DFT results

Pb2STe (#26) | SevenNet-l3i5 (machine-learned potential) | unit cell volume 271.8 Å³ | number of formula units Z 2
Sr3Zn3BiAs2H3 (R3) | PET-OMAD-S (machine-learned potential) | volume of the unit cell (hexagonal axes, 36 atoms) 693.1 Å³
rhombohedral barium bismuthate | CHGNet 0.3.0 (machine-learned potential) | conventional cell volume (hexagonal axes, 30 atoms) 516.4 Å³
Sc5Ni2Sb (#140) | GGA-PBEsol | unit cell volume 615.4 Å³ | number of atoms in the cell 32
Hg4OTe3 (P3m1) | MACE-MPA-0 (machine-learned potential) | unit-cell volume (Z = 1) 257.9 Å³
Mg2CdHgSe4 (#8) | PET-OMat-S (machine-learned potential) | cell volume V 457.1 Å³ | number of atoms in the cell 16
2H-tungsten telluride (#194) | optB88-vdW | cell volume (6 atoms) 163.7 Å³ | volume per atom 27.29 Å³
K2LiCuF6 (#225) | HSE | cell volume 506.4 Å³ | number of atoms in the cell 40
TiNiGa (#189) | SevenNet-0 (machine-learned potential) | unit cell volume (9 atoms) 125.7 Å³ | volume per atom 13.96 Å³
MnPt2Sn (#225) | LDA | cell volume 249.7 Å³ | number of atoms in the cell 16
ordered Sn0.25Ge0.625Si0.125 (#156) | r²SCAN-L | unit cell volume 205.2 Å³ | number of atoms in the cell 8 | volume per atom 25.65 Å³
CoMn2TiO6 (R3) | PET-OMat-S (machine-learned potential) | volume of the unit cell (hexagonal axes) 320.3 Å³ | number of formula units Z 3 | volume per atom 10.68 Å³